SrMgPt2Ga4 (Amm2) by PBEsol => bulk modulus 80 GPa